According to r²SCAN, orthorhombic CsAuF$_4$ (cesium tetrafluoroaurate) [Immm] has an energy above hull of 0.0 meV/atom, a cohesive energy of 3.24 eV/atom, a density of 5.95 g/cm³ and a formation energy with spin-orbit coupling of -1.985 eV/atom. At the r²SCAN level, cubic Rb$_4$SrPu$_3$O$_{12}$ [Im$\bar{3}$m] shows a sizes of spin moments (with spin-orbit coupling, Pu) of 1.79 μB and a net spin moment (with spin-orbit coupling) of 5.65 μB per formula unit. At the HSE06 with spin–orbit coupling level, p-type carriers in orthorhombic TlCdCl$_3$ (thallium cadmium chloride) [Pnma] shows a Seebeck coefficient at 600 K (doping 1e+18 per cm³) of 651 μV/K, a Seebeck coefficient at 600 K (doping 1e+19 per cm³) of 453 μV/K, a Seebeck coefficient at 600 K (doping 1e+20 per cm³) of 255 μV/K and a Seebeck coefficient at 600 K (doping 1e+21 per cm³) of 71 μV/K. According to r²SCAN+U, rhombohedral PbBiFeHfO$_6$ [R3] has a density of 9.23 g/cm³ and an energy above competing phases of 49 meV/atom. According to r²SCAN+U+rVV10, RbMn2Br6 [C2/m] has an electron mass (normal to the bc plane) of 15 m_e. At the r²SCAN level, rhombohedral Y$_3$Fe$_2$CoNi$_6$ [R$\bar{3}$m] shows a volume of 14.6 Å³/atom. According to r²SCAN, CaYCo4P4 [P4/mmm] has a states at the Fermi level per eV per atom of its element (Ca 3d) of 0.19, a states at the Fermi level per eV per atom of its element (Y 4d) of 0.38, a states at the Fermi level per eV per atom of its element (Co 3d) of 0.51 and a states at the Fermi level per eV per atom of its element (P 3p) of 0.17. At the r²SCAN with HSE06 band edges level, the In/GaAs (100) interface (remark: this method failed a lab check: a barrier's change between two contacts on one III–V crystal; this method failed a lab check: a barrier's change between two nitrides or other such compounds on Si or Ge) shows an electron barrier of 0.85 eV and a hole barrier of 0.38 eV. In experiments on In on GaAs, the Schottky barrier for electrons is 0.82 eV (300 K, n-type) and the Schottky barrier for holes is 0.55 eV (single crystal, (110) face, in situ cleaved, p-type, UPS).